Calculated properties

crystal & space group & case & method & wave-like tunneling fraction of κL at 300 K from the Boltzmann transport equation with a machine learning potential and one element's atomic mass altered [%] & 4ph share of the total scattering rate of heat-carrying phonons at 300 K (phonon BTE with an ML potential, mass substitution on one element) [%] & phonon mean free path at 50% cumulative lattice thermal conductivity at 300 K (BTE, machine-learning potential, one element's mass changed) [nm] & a-axis lattice thermal conductivity at 300 K (BTE, machine-learned potential, atomic mass of one element modified) [W/(m·K)] & lattice thermal conductivity along the b axis at 300 K from the Boltzmann transport equation using a machine-learning potential with the atomic mass of one element changed [W/(m·K)] & κ_lat,c (300 K, BTE, ML potential, mass substitution on one element) [W/(m·K)] \\
\hline
Ca3As2O6 & P21/c, no. 14 & temperature: 300, mass of: As, mass: 209.0 & Boltzmann equation in PET-MAD, on a structure that the potential relaxed and DFT didn't, with As's mass set to 209 & 35.63 & 10.2 & 10.8 & 1.22 & 1.04 & 1.17 \\